Calculated properties

With r2SCAN+rVV10 shifted to the HSE06 gap, we obtain for Rb$_{2}$GeCl$_{6}$ (Fm$\bar{3}$m) a n$_{∞}$ of 1.76, a high-frequency dielectric constant of 3.11, an index of refraction at 589 nm of 1.80, a V-number of 32, a photon energy hν at the 1 per micron onset of direct absorption of 3.82 eV and a theoretical offset of the absorption onset above the band gap of 0.56 eV.
Calculations on Sc$_{2}$S (P4/nmm) with DFT-r2SCAN yield a ΔH$_{f}$ of -1.40 eV/atom.